First-principles data

Crystal	Space group	Method	Result
Pr2Sn2O7	Fd-3m	r2SCAN+rVV10	cell volume (88 atoms) 1206 Å³
NaAl(CN<sub>2</sub>)<sub>2</sub>	Pnnm	B3LYP	unit cell volume (Z = 2) 178.1 Å³
Y<sub>3</sub>CuAl<sub>5</sub>	P-62m	SCAN+rVV10	unit cell volume (Z = 1) 180.3 Å³; volume per atom 20.03 Å³
Pd<sub>6</sub>Ag<sub>2</sub>P	Fm-3m	r²SCAN	unit-cell volume (36 atoms) 574.6 Å³
PtAlSbO<sub>6</sub>	P4<sub>2</sub>nm	r²SCAN	cell volume (Z = 2) 187.9 Å³; volume per atom 10.44 Å³
CePH	P6<sub>3</sub>/mmc	r2SCAN+rVV10	volume of the unit cell (6 atoms) 96.30 Å³
K<sub>7</sub>Pd<sub>6</sub>(Se<sub>2</sub>)<sub>3</sub>(BF<sub>4</sub>)Se<sub>6</sub>	R3m	r²SCAN	unit-cell volume (hexagonal axes) 2200 Å³; number of formula units Z 3
B<sub>3</sub>InN<sub>2</sub>As<sub>2</sub>	P3m1	GFN1-xTB (tight binding)	unit cell volume 97.09 Å³; number of atoms in the cell 8
NaSbS<sub>3</sub>	R3c	GGA-PBEsol	conventional cell volume (hexagonal axes) 673.0 Å³; number of formula units Z 6
Cs2CuAuO2	Fmmm	r²SCAN	cell volume (Z = 8) 1233 Å³
Zn4In3N5F2	I-4m2	r2SCAN+rVV10	cell volume 386.1 Å³; number of atoms in the cell 28
In<sub>2</sub>Ga<sub>2</sub>N<sub>3</sub>As	Cm	GGA-PBE	volume of the unit cell 265.7 Å³; number of atoms in the cell 16; volume per atom 16.61 Å³